Task: estimate the DFT (r2SCAN) result for Mg₃SeS₂ in Cmcm, No. 63.
Answer: formation energy -1.58 eV per atom

Q: What does DFT (r2SCAN) give for Ba4LuRe2O12 in R-3m?
A: The formation energy is -2.79 eV per atom.